Simulation summary

MgLaNi2Al2 (space group P-3m1) | r2SCAN | volume 18.4 Å³ per atom